Simulation summary

Task: estimate the DFT-PBEsol result for CrNb (Pm-3m, #221).
Answer: unit cell volume (2 atoms) 28.65 Å³

Q: What does DFT-r2SCAN give for BeCu (Pm-3m, #221)?
A: The unit cell volume is 19.10 Å³ and the number of formula units Z is 1.

Task: estimate the DFT-HSE06 result for Tl2Cu2SnTe4 (Fmm2).
Answer: cell volume V (36 atoms) 1058 Å³

Q: What does SevenNet-0 (machine-learned potential) give for CoSi2VZr (I-4m2, #119)?
A: The conventional cell volume is 146.1 Å³, the number of atoms in the cell is 10 and the volume per atom is 14.61 Å³.

Task: estimate the PET-OMat-S (machine-learned potential) result for GaBSb2 (R3m).
Answer: volume of the conventional unit cell (hexagonal axes) 286.6 Å³ and number of formula units Z 3

Q: What does MACE-MPA-0+D3(BJ) (machine-learned potential) give for Bi2Br4ClI (Cm, #8)?
A: The volume of the conventional unit cell is 589.8 Å³, the number of formula units Z is 2 and the volume per atom is 36.86 Å³.

Task: estimate the DFT-r2SCAN result for Ir10NiPt (I4/mmm, #139).
Answer: unit cell volume 336.9 Å³ and number of formula units Z 2

Q: What does DFT-r2SCAN give for Zn3S2Te (P3m1)?
A: The volume of the conventional unit cell (Z = 1) is 134.4 Å³.

Q: What does DFT-PBEsol give for Al2GaInO8Zn2 (C2/m, #12)?
A: The volume of the conventional unit cell is 293.4 Å³, the number of formula units Z is 2 and the volume per atom is 10.48 Å³.

Q: What does r²SCAN+rVV10 give for D022 Pt3V (I4/mmm, #139)?
A: The volume of the unit cell (8 atoms) is 116.5 Å³ and the volume per atom is 14.57 Å³.

Task: estimate the DFT-r2SCAN result for Co3Ni (P63/mmc).
Answer: unit cell volume 84.80 Å³ and number of atoms in the cell 8

Q: What does rigid-ion Morse (force field) give for BaCa3O4 (Pm-3m, #221)?
A: The unit cell volume is 124.4 Å³ and the number of formula units Z is 1.

Task: estimate the DFT-r2SCAN result for Ag4Mg3Zr (P4/mmm, #123).
Answer: unit cell volume (8 atoms) 148.2 Å³

Q: What does DFT-PBEsol give for BaO8PbW2 (I-4m2, #119)?
A: The volume of the unit cell (24 atoms) is 433.3 Å³.

Task: estimate the DFT-PBE result for AlGa3N4 (Cm, #8).
Answer: unit cell volume 183.6 Å³ and number of formula units Z 2

Q: What does DFT-r2SCAN give for AgNi2Pd2Pt (P4/mmm, #123)?
A: The cell volume is 84.06 Å³ and the number of atoms in the cell is 6.

Task: estimate the DFT-PBEsol result for PbSe2Sn (R-3m, #166).
Answer: unit cell volume (hexagonal axes) 328.3 Å³, number of formula units Z 3 and volume per atom 27.36 Å³

Task: estimate the DFT-PBEsol result for BaBi2Cu2La (P-3m1, #164).
Answer: unit cell volume (Z = 1) 164.3 Å³

Task: estimate the DFT-r2SCAN result for SrCa3S4 (Cmmm).
Answer: unit-cell volume 389.2 Å³, number of formula units Z 2 and volume per atom 24.32 Å³

Q: What does BEEF-vdW give for NbTa3Te8 (R-3m, #166)?
A: The volume of the conventional unit cell (hexagonal axes) is 1033 Å³, the number of formula units Z is 3 and the volume per atom is 28.69 Å³.

Q: What does r²SCAN+D4 give for WMo2Se6 (P3m1)?
A: The unit cell volume (Z = 1) is 187.4 Å³.

Q: What does DFT-PBE give for La2Co2Ni5B6 (C2/m)?
A: The volume of the unit cell (Z = 2) is 352.8 Å³.

Q: What does r²SCAN+rVV10 give for sodium peroxide (Na2O2) (R-3, #148)?
A: The unit cell volume (hexagonal axes) is 536.8 Å³, the number of formula units Z is 9 and the volume per atom is 14.91 Å³.

Q: What does rSCAN give for palladium silicide (Pd2Si) (P-62m, #189)?
A: The volume of the conventional unit cell is 127.3 Å³ and the number of atoms in the cell is 9.